DFT results

ilmenite-type MnSnO₃, (01-12)-oriented surface, top layer O, then O and Mn, from the bulk band edges / hybrid DFT (HSE06) / surface electron affinity χ 3.6 eV
CsNpTe₂ (P6₃/mmc, hexagonal) / r2SCAN+rVV10 / hole effective mass in the ab plane 0.61 mₑ / hole effective mass along the c axis 3.2 mₑ
Mg₂RuGa₃ (R-3m, rhombohedral) / SevenNet-l3i5 (machine-learned potential) / lowest Γ-point phonon frequency excluding acoustic modes (imaginary reported as negative) 40.16 cm-1
NiGeSe₃ (C2/m, monoclinic) / r2SCAN+rVV10 / VB1–VB2 splitting 0.23 eV
VNi₅Al₄ (P4/mmm, tetragonal) / DFT (r2SCAN) / modulus of rigidity 71.7 GPa / elastic modulus (E) 190 GPa / Poisson ratio (ν) 0.32 / mass density 6.34 g/cm³ / bulk modulus (K) 179 GPa / elastic anisotropy (universal index) 4.2
YScO3/PbTiO3 on PbTiO3(001) / a dielectric-dependent hybrid+SOC / valence band offset Ev(YScO₃) − Ev(PbTiO₃) -1.116 eV / calculated band gap Eg of YScO₃ 6.743 eV / calculated band gap Eg of PbTiO₃ 2.467 eV
BaIrGa₆ (P4/mmm, tetragonal) / DFT (r2SCAN) / magnetic moment 0.0 μB per atom
Ba₃SrFe₂O₉ (P-3m1, trigonal) / r2SCAN+U / principal EFG component Vzz at the Sr site -3.66 ×10²¹ V/m² / Sr quadrupolar asymmetry parameter ηQ 0.00 / magnitude of the Sr quadrupole coupling constant 27.0 MHz / highest Sr NQR frequency 4.49 MHz / principal EFG component Vzz at the Fe site 0.193 ×10²¹ V/m² / Fe quadrupolar asymmetry parameter ηQ 0.00
Rh (001)/Hf-terminated orthorhombic perovskite-type SrHfO₃ (101) interface / r2SCAN+rVV10 (remark: this method failed a lab check: a work of adhesion's change between two substrates) / work of separation 1.86 J/m^2 / work of adhesion (limited to the metal's work of cohesion) 1.86 J/m^2 / wetting angle θ 113 degrees
tetragonal Rb₂CaH₄ (001) covered by t-ZrO₂ (001) / r2SCAN+rVV10 / work of separation 0.352 J/m^2 / shortest interfacial contact distance 1.99 angstrom / interface dipole 1.46 eV
Zr₂NiAl₃ (R-3m, rhombohedral) / DFT (r2SCAN) / max. atomic moment 0.44 μ_B / magnetization 0.00 T / magnitude of the spin polarization at the Fermi level 0.00 % / FM stabilisation energy against the most favourable competing order -21 meV per magnetic atom
Rb₂Pt₂Cd (R-3m, rhombohedral) / r2SCAN+rVV10 / Bader volume averaged over Rb sites 58.0 Å^3 / Bader volume averaged over Pt sites 28.8 Å^3 / Bader volume averaged over Cd sites 23.6 Å^3